DFT results

compound, space group, system, functional, remark, E_form [eV per atom]
orthorhombic Rb2CdPb, "Cmcm, No. 63", -, r²SCAN, -, -0.27
orthorhombic ScHf2Ni4Ge4, "Immm, No. 71", -, r²SCAN, -, -0.73
Os3As2, P-3m1, -, LDA, -, 0.47
tetragonal FePt2Ni, "P4/mmm, No. 123", -, PBEsol, -, -0.19
triclinic ordered Ga0.5Al1.5O3, "P-1, No. 2", -, HSE06, -, -2.84
tetragonal ordered Ba0.5Sr0.5O, "P4/mmm, No. 123", -, LDA, -, -2.97
orthorhombic YSc2Au, "Immm, No. 71", -, r²SCAN, -, -0.45
monoclinic ordered KAl0.5In0.5Sb, "Cm, No. 8", 1 + 1 superlattice, r²SCAN, -, -0.47
monoclinic Ga2Al4N3As3, "Cm, No. 8", -, TM, doubtful: it includes the strain energy of another functional's geometry, -0.45
tetragonal Y3Mo2N6, "I4/mmm, No. 139", -, r²SCAN, -, -1.21
hexagonal NaBaP, "P-62m, No. 189", -, r2SCAN+rVV10, -, -0.99
monoclinic SnGe2Se6, "C2/c, No. 15", -, r²SCAN, -, -0.30